ordered AgAlTe0.5S1.5 [C2], Ni at the Al position (Ni_Al), at the defect's most favorable μ limit
functional: r²SCAN with HSE06 band edges
remark: further charges may be stable
energy of formation for net charge 0 with the electron chemical potential at the VBM: 1.33 eV
energy of formation for net charge -1 with the electron chemical potential at the VBM: 2.38 eV
energy of formation for net charge -2 with the electron chemical potential at the VBM: 5.10 eV

YPt5Al2 [I4/mmm]
functional: r2SCAN
superconducting critical temperature T_c at μ* = 0.10: 0.00 K
superconducting critical temperature T_c at μ* = 0.16: 0.00 K

Al4P6S18 [C2], Se at the S position (Se_S), 4c site at fractional coordinates (0.08, 0.18, 0.23), growth optimized for forming this defect
functional: r²SCAN+rVV10 with HSE06 band edges
remark: further charges may be stable
formation energy for E_F in the middle of the band gap: 0.02 eV

Sr2ZnSbP [P21/m], Sr on Zn's site, in the growth that favours it most
functional: r²SCAN+rVV10 with HSE06 band edges
energy of formation for net charge 0 with the electron chemical potential at the VBM: 1.60 eV

Hg3BaSb [I4mm]
functional: r²SCAN+rVV10
color coordinate L*: 79
CIELAB a*: -3
CIELAB b*: 2
C* (CIELAB color): 4

Ta2P3 [C2/m]
functional: PBEsol
heat of formation: -0.64 eV per atom

ordered InGaS0.5Se2.5 [Cm]
functional: MS1
harmonic average of the effective mass of holes over crystal directions: 0.579 m0

IrPS [P2_13], P-site vacancy (V_P), at the defect's most favorable μ limit
functional: r²SCAN with HSE06 band edges
formation energy for E_F in the middle of the band gap: 3.22 eV

NaAgI6 [P-1]
functional: PET-OMAD-S (machine-learned potential)
heat of formation: -0.50 eV per atom

CuCo2Ti3 [P-3m1]
functional: PBEsol
cell volume per atom: 13.1 A^3/atom

amorphous Si62Sr38 oxynitride with 37% N
functional: r²SCAN+rVV10
remark: a learned potential made the glass
glass-limit thermal conductivity at 300 K from Cahill's formula: 1.0 W/mK
κ_min (Cahill-Pohl, high-T limit): 1.2 W/mK
longitudinal wave velocity: 5.76 km/s
transverse acoustic velocity: 3.18 km/s

RuHoB2 [Pnma]
functional: r2SCAN
unsigned quadrupole coupling constant (QCC) of B: 0.301 MHz
highest-frequency B NQR line: 0.166 MHz

NpCrCaO6 [P-31c]
functional: r²SCAN+U
magnetic Curie temperature: 17 K
mean-field estimate of the ordering temperature: 25 K
Curie-Weiss temperature θ_CW: 25 K
spin-wave bandwidth: 6.2 meV
spin stiffness D: 15 meV Å²
exchange stiffness A: 0.15 pJ/m

BaAu2P4(001) with a TiSi(001) overlayer
functional: r²SCAN+rVV10
closest atomic contact across the interface: 2.24 Å

InCrHf2 [P4/mmm]
functional: r²SCAN+rVV10
density of electronic states g(E) within roughly 0.2 eV on either side of the Fermi level: 0.611 states/eV per atom
average electron speed at the Fermi level: 3.401 10⁵ m/s

IrRhHf2 [Pmmn]
functional: r2SCAN
Hf 5d orbital occupancy per atom: 2.9
occupied Hf 5d band center relative to the Fermi level: -3.30 eV
Rh 4d orbital occupancy per atom: 8.3
occupied Rh 4d band center relative to the Fermi level: -3.18 eV
Ir 5d orbital occupancy per atom: 7.9
occupied Ir 5d band center relative to the Fermi level: -3.60 eV

Li2TlVSe4 [I-42m]
functional: r²SCAN+rVV10
electron DOS effective mass: 1.9 m0
N_c at 300 K: 6.4e+19 cm⁻³
ΔE to next CB: 0.31 eV
m_h: 0.52 m0
valence band DOS mass: 2.1 m0
effective density of states for holes at T = 300 K: 7.8e+19 cm⁻³

La8Co4Ag [C2/m]
functional: r2SCAN
net magnetization: 0.03 μB per atom

SrTi4P6O24 [R-3]
functional: r2SCAN
Sr-projected mean phonon frequency: 105 1/cm
Ti-projected mean phonon frequency: 328 1/cm
P-projected mean phonon frequency: 642 1/cm
O-projected mean phonon frequency: 508 1/cm

Na2Li(NH2)3 [P42/m]
functional: r2SCAN
Fröhlich polaron constant α of conduction electrons: 3.89
E_b (electron polaron): 179 meV
electron polaron effective mass: 1.2 m0
α_h: 15.2
average LO phonon energy: 44 meV

SrCoP2O8 [C2/m]
functional: r²SCAN+U
unsigned quadrupole coupling constant (QCC) of Co: 112 MHz
highest-frequency Co NQR line: 23.8 MHz
phosphorus electric field gradient (V_zz): -2.43 ×10²¹ V/m²
EFG asymmetry parameter η at the P site: 0.34

AuLi2PS4 [I-4]
functional: r2SCAN
shortest P–S bond length: 2.06 Å
shortest Li–S bond length: 2.41 Å
shortest Au–S bond length: 2.49 Å

Ni2Fe [Cmcm]
functional: r2SCAN
bare conduction-electron plasma energy E_p: 6.54 eV
minimum unscreened plasma energy over polarizations: 6.28 eV
lowest plasmon excitation energy: 11.66 eV
LSPR quality factor −ε′/ε″ (λ = 633 nm): 0.13
fraction of incident sunlight absorbed by an opaque specimen: 33 %
visible light transmittance of a 10 nm film: 15 %

YPd15Bi4 [P4/mmm]
functional: r2SCAN
heat of formation: -0.35 eV per atom

Nb5Ti [C2/m]
functional: r2SCAN
titanium electric field gradient (V_zz): -0.87 ×10²¹ V/m²
EFG asymmetry parameter η at the Ti site: 0.44
unsigned quadrupole coupling constant (QCC) of Ti: 5.20 MHz
highest-frequency Ti NQR line: 1.09 MHz

Al6PtY2Ge4 [R-3m], neutral Pt antisite on the Ge site (Pt_Ge) (7-fold site), vs. pure elements, 52 atoms/cell
functional: PBEsol
formation energy E_f: -1.01 eV

RuAsTe [P2_1/c]
functional: Boltzmann equation in r²SCAN
wave-like tunneling fraction of the lattice thermal conductivity at 300 K from the Boltzmann transport equation with r2SCAN: 0.46 %
lattice thermal conductivity anisotropy ratio κ_max/κ_min at 300 K (BTE, r2SCAN): 1.18
lowest directional κ_L at 300 K (r2SCAN, phonon BTE): 20.12 W/mK
average frequency-normalised phonon linewidth at 300 K (Boltzmann transport, r2SCAN): 0.20 %
lattice thermal conductivity (κ_xx + κ_yy + κ_zz)/3 at 300 K in r2SCAN: 22.23 W/mK

SnSc6As2S3 [C2/m]
functional: r2SCAN
elastic tensor component C46: -12.0 GPa

PdTa [P4/nmm]
functional: derived from r²SCAN, and from the RPA on the lowest face (on RPBE's orbitals, with r²SCAN's relaxation)
Rice–Thomson ratio μb/γ (b = atomic spacing, γ = RPA surface energy): 8.4

SnMgDy [I4/mmm]
functional: r2SCAN
Dy-projected mean phonon frequency: 96 1/cm
Mg-projected mean phonon frequency: 206 1/cm
Sn-projected mean phonon frequency: 116 1/cm

MoMg3N4 [Pmn2_1]
functional: r2SCAN
remark: signs depend on the cell's orientation
SHG coefficient d31: 4.84 pm/V
SHG coefficient d32: 4.49 pm/V
SHG coefficient d33: -2.76 pm/V

Au5Pt [P4/mmm]
functional: PBEsol
heat of formation: 0.02 eV per atom